First-principles data

Ru₃Ga (space group Fm3̄m) was studied in DFT (LDA) (remark: another spin order may be lower), where its net moment per formula unit equals 1.00 μB. TlAlSe₃ (space group Cc) was studied in HSEsol, where its magnetic moment equals 0.00 μB per formula unit. Within DFT-PBEsol, ScTiN₂ (space group R3̄m) is found to have a magnetic moment of 0.00 μB per formula unit. Eu₄Pd₅P₅ (space group Cmcm) was studied in PBE+U (remark: another spin order may be lower), where its total magnetic moment equals 27.94 μB per formula unit. LaSiBO₅ (space group Pc) was studied in DFT-HSE06, where its net magnetic moment equals 0.00 μB per formula unit. Tb₂O₂Te (space group I4/mmm) was studied in DFT-HSE06 (remark: other calculations of this phase find no net moment), where its M_tot per f.u. equals 12.0 Bohr magnetons. TiMnTe4 (space group P-3m1) was studied in DFT-HSE06, where its magnetic moment equals 3.22 μB per formula unit. Within r2SCAN+U, Tl₂VF₄ (space group I4/mmm) is found to have a total magnetic moment of 0.00 μB per formula unit.